DFT results

Nb3V2Cr in Cmmm, orthorhombic was studied in GGA-PBEsol, where its density of states within about 0.4 eV of the Fermi level equals 1.411 states/eV per atom and its highest zone-centre vibration of the computed cell equals 264.6 cm⁻¹.

Within TM, Cd7S5SeTe in R3m, rhombohedral is found to have a density of states within about 0.4 eV of the Fermi level of 0.102 states/eV per atom.

Within HSE, Zr12Cu3Ni in I4/mmm, tetragonal is found to have a density of states within about 0.4 eV of the Fermi level of 0.683 states/eV per atom.

Within LDA, Ni3Sn in I4/mmm is found to have a density of states within about 0.4 eV of the Fermi level of 0.944 states/eV per atom.

Within optB86b-vdW, Pd2SnP in Pnma, orthorhombic is found to have a density of states within about 0.4 eV of the Fermi level of 0.305 states/eV per atom.

Within vdW-DF-cx, a neutral Zn-on-Pt antisite defect (Zn_{Pt}) in Pt2CuZn in P4/mmm, tetragonal (cell size N_atoms = 32) is found to have a density of states within about 0.4 eV of the Fermi level of 0.434 states/eV per atom.

Hf4Zn2Cd5 in P2/m, monoclinic (lattice parameters set to Hf4Zn2In5 values) was studied in r²SCAN+SOC, where its density of states within about 0.4 eV of the Fermi level equals 0.757 states/eV per atom.

Within MS-B86bl, CrBi4Te7 in C2/m, monoclinic (biaxially strained by +1.6% in the (010) plane) is found to have a density of states within about 0.4 eV of the Fermi level of 0.252 states/eV per atom, a spin polarisation near the Fermi level of 57.46 % and a largest spin moment on one atom of 3.662 μB.

Within GGA-PBEsol, substitutional Zr on the Ta site (Zr_{Ta}) (next to 4 Mo and 10 Ta) in Ta5Mo2 in R-3m, rhombohedral (2.5% Zr-doped) is found to have a density of states within about 0.4 eV of the Fermi level of 0.951 states/eV per atom.

BaNb5O8 in P4/m was studied in HSE, where its density of states within about 0.4 eV of the Fermi level equals 0.128 states/eV per atom.

Within optPBE-vdW, YLuAu6 in Pmm2, orthorhombic is found to have a density of states within about 0.4 eV of the Fermi level of 0.364 states/eV per atom and an energy of mixing from YAu3 and LuAu3 in the Pmmn structure of 1.124 meV/atom.

CrW5B8 in C2 was studied in BEEF-vdW, where its density of states within about 0.4 eV of the Fermi level equals 0.416 states/eV per atom, its spin polarisation near the Fermi level equals 2.84 % and its largest spin moment on one atom equals 0.688 μB.